Q: What does Stillinger-Weber (force field) give for Zn5S3Se2 [R3m]?
A: The conventional cell volume (hexagonal axes, 30 atoms) is 630.6 Å³ and the volume per atom is 21.02 Å³.

Q: What does SG4 give for MgSc₂In [No. 123]?
A: The conventional cell volume (Z = 1) is 87.79 Å³ and the volume per atom is 21.95 Å³.